{"compound": "Ir5Pt3", "space_group": "P4/mmm", "system": "under 5 GPa", "method": "DFT (PBEsol)", "remark": "without LO-TO splitting", "ω_max(Γ) [cm⁻¹]": 208}
{"compound": "K2Bi8Se13", "space_group": "C2/m", "method": "r²SCAN shifted to the HSE06 gap with spin–orbit coupling", "long-wavelength refractive index": 3.89, "ion-clamped dielectric constant": 15.1, "n(589 nm)": 4.58, "long-wavelength Δn": 0.447, "Δn at 589 nm": 0.468, "direct-transition absorption onset at α = 1 × 10⁴ cm⁻¹ [eV]": 0.96}
{"compound": "B19 VPt", "system": "+1.6% uniaxial strain parallel to [010]", "method": "MACE-MPA-0 (machine-learned potential)", "ΔE vs. the undeformed cell [meV per atom]": 3.818, "uniaxial tensile stress (negative in compression) [GPa]": 5.170}
{"compound": "Zr4SnC2Bi", "space_group": "P-6m2", "method": "DFT (r2SCAN)", "modulus of rigidity (G) [GPa]": 72.6, "Young's modulus E [GPa]": 184, "lateral contraction ratio ν": 0.26, "density [g/cc]": 8.05, "hydrostatic bulk modulus [GPa]": 130, "universal elastic anisotropy index": 0.06}
{"compound": "CuC3NH4I", "space_group": "P-1", "system": "hole self-trapping", "method": "r²SCAN+rVV10", "remark": "no self-trapped carrier was found", "self-trapping energy [eV]": 0.00}
{"compound": "LiLa2FeO6", "space_group": "R-3", "method": "r²SCAN+U", "2p-projected electron count per O site in the occupied bands": 4.8, "VBM-referenced center of mass of the occupied O 2p partial DOS [eV]": -2.00}
{"compound": "aluminium sulfide", "space_group": "R-3c", "method": "AMSET without the carriers' screening of phonons (r²SCAN's bands fitted to HSE06's, with spin-orbit coupling)", "POP share of the total hole scattering rate at 600 K (pure crystal) [%]": 97, "AMSET p-type PF_best/PF_worst at 600 K and the optimal doping for the best axis": 1.5, "maximum p-type power factor along the best axis at 600 K from AMSET [μW/(cm K²)]": 15.2, "AMSET electrical conductivity at 600 K for a hole concentration of 10¹⁹ cm⁻³ [S/cm]": 12, "hole mobility at p = 10¹⁹ cm⁻³ and 600 K (AMSET) [cm²/Vs]": 7}
{"compound": "BiCdS2Br", "space_group": "C2/m", "system": "at a temperature of 300 K", "method": "DFT (r2SCAN)", "frequency ω at which the normalized cumulative κL of 100 nm grains reaches 50% [cm⁻¹]": 39, "frequency ω at which the normalized cumulative κL of 100 nm grains reaches 90% [cm⁻¹]": 149}
{"compound": "TlCu3Al4O12", "space_group": "Im-3", "method": "DFT (r2SCAN)", "magnetic moment per atom [Bohr magnetons per atom]": 0.0}
{"compound": "HfS2", "space_group": "R-3m", "system": "N on S's site, in the growth that favours it most", "method": "r²SCAN+rVV10 with HSE06 band edges", "midgap formation energy [eV]": 1.14}
{"compound": "Li6PO5I", "space_group": "F-43m", "method": "r²SCAN+D4", "wavenumber of the lowest-lying optical phonon at the Brillouin zone centre (negative if imaginary) [cm⁻¹]": 129.3, "average high-frequency dielectric constant": 2.962, "orientationally averaged refractive index in the long-wavelength limit": 1.721, "signed birefringence (nε − nω)": 0.000}
{"compound": "NaBi3V2O10", "space_group": "P1", "method": "DFT (r2SCAN)", "shortest V–O distance [Å]": 1.65, "shortest Bi–O distance [Å]": 2.13, "shortest Na–O distance [Å]": 2.44}
{"compound": "ScPd5Te", "space_group": "P4/mmm", "system": "S substituting for Te, 1 in 4", "method": "DFT (PBEsol)", "ΔE_sub [eV]": 0.3}
{"compound": "RbPbAsCl6", "space_group": "P312", "method": "r²SCAN+rVV10 shifted to the HSE06 gap", "long-wavelength refractive index": 1.93, "ion-clamped dielectric constant": 3.73, "n(589 nm)": 2.00, "long-wavelength Δn": 0.041, "Δn at 589 nm": 0.047, "Abbe's number": 17}
{"compound": "CsHgGaF6", "space_group": "P312", "method": "DFT (r2SCAN)", "electron effective mass [m_0]": 0.79}
{"compound": "Cu3SbSe3", "space_group": "Pnma", "system": "Se vacancy, defect on 8d at 0.16, 0.06, 0.84, under the growth conditions where it forms most easily", "method": "r²SCAN with HSE06 band edges", "remark": "further charges may be stable", "midgap formation energy [eV]": 1.72}